DFT results

r2SCAN run on NiOF3 [C2/m], -2.4% uniaxial strain along [010] finished: net spin moment = 0.4 μ_B/atom
HSE06 run on Cu3Zn2SbO6 [C2/m] finished: net spin moment = 0.0 μ_B/atom
r2SCAN run on Sr3Sc2Si3O12 [Ia-3d] finished: net spin moment = 0.0 μ_B/atom
r2SCAN+rVV10 run on MgHgGeTe4 [I-4] finished: net spin moment = 0.0 μ_B/atom
PBEsol run on VOF [P4_12_12] finished: net spin moment = 0.7 μ_B/atom
r2SCAN run on Al7BN8 [Cm] finished: net spin moment = 0.0 μ_B/atom
r2SCAN run on SrTiN2 [P4/nmm] finished: net spin moment = 0.0 μ_B/atom
r2SCAN+rVV10 run on Tl3PbU3Se8 [R-3m] finished: net spin moment = 0.5 μ_B/atom
r2SCAN+rVV10 run on Zn3(PO4)2 [C2/c] finished: net spin moment = 0.0 μ_B/atom
r2SCAN run on ErYAl2O6 [Pmc2_1] (remark: 4f moments left out) finished: net spin moment = 0.0 μ_B/atom
r2SCAN+U run on NiCo3F8 [P1] finished: net spin moment = 0.0 μ_B/atom
r2SCAN+U run on NaCa2PuF8 [I4/mmm] finished: net spin moment = 0.4 μ_B/atom
r2SCAN run on Ti3FeRu2 [P4/mmm] finished: net spin moment = 0.0 μ_B/atom
r2SCAN run on La2O [P4/mmm] finished: net spin moment = 0.0 μ_B/atom
LDA run on FeNbF6 [Fm-3m], +0.5% biaxial strain in the (001) plane finished: net spin moment = 0.4 μ_B/atom
r2SCAN run on BaPdF5 [C2/c] finished: net spin moment = 0.0 μ_B/atom